Computed values

YNi6Ga6 (Immm) was studied in r2SCAN, where its E_above_hull equals 8 meV per atom, its energy of cohesion equals 4.25 eV atom⁻¹, its density of states at the Fermi level equals 0.56 per eV per atom, its unenhanced Sommerfeld coefficient γ equals 17.3 mJ/(mol K²) and its density equals 8.19 g/cc.
AsC4Hf6 (Cmcm) was studied in r2SCAN, where its E_above_hull equals 0.0 meV per atom, its energy of cohesion equals 7.57 eV atom⁻¹, its density of states at the Fermi level equals 0.15 per eV per atom, its unenhanced Sommerfeld coefficient γ equals 4.0 mJ/(mol K²), its density equals 12.46 g/cc and its ΔEf with SOC equals -1.074 eV atom⁻¹.
Within r2SCAN, PdPt2Sr6 (P-31m) is found to have an E_above_hull of 38 meV per atom, an energy of cohesion of 3.51 eV atom⁻¹, a density of states at the Fermi level of 0.47 per eV per atom, an unenhanced Sommerfeld coefficient γ of 9.99 mJ/(mol K²), a density of 4.99 g/cc and a ΔEf with SOC of -0.562 eV atom⁻¹.
Within PBEsol+DMFT, COTi2 (P-3m1) (in the Ti2CN lattice) is found to have an electronic heat capacity coefficient of 6.480 mJ/(mol K²).
Al2Au5Zn (C2/c) was studied in r2SCAN, where its E_above_hull equals 91 meV per atom, its energy of cohesion equals 3.43 eV atom⁻¹, its density of states at the Fermi level equals 0.30 per eV per atom, its unenhanced Sommerfeld coefficient γ equals 5.68 mJ/(mol K²), its density equals 12.99 g/cc and its ΔEf with SOC equals -0.226 eV atom⁻¹.
Within PBEsol+DMFT, InO4Rh (P21/c) is found to have an electronic heat capacity coefficient of 15.912 mJ/(mol K²).
LaMgNiSn2 (P4/nmm) was studied in r2SCAN, where its E_above_hull equals 0.0 meV per atom, its energy of cohesion equals 3.99 eV atom⁻¹, its density of states at the Fermi level equals 0.37 per eV per atom, its unenhanced Sommerfeld coefficient γ equals 4.40 mJ/(mol K²), its density equals 6.59 g/cc and its ΔEf with SOC equals -0.630 eV atom⁻¹.
Within r2SCAN, BiCu2O4 (I41/a) is found to have a Cv(50 K) of 28.0 J/(mol K), a Cv(100 K) of 64.4 J/(mol K), a Cv(200 K) of 115.5 J/(mol K), a Cv(298 K) of 140.7 J/(mol K), a Cv(600 K) of 164.5 J/(mol K) and a Cv(1000 K) of 170.8 J/(mol K).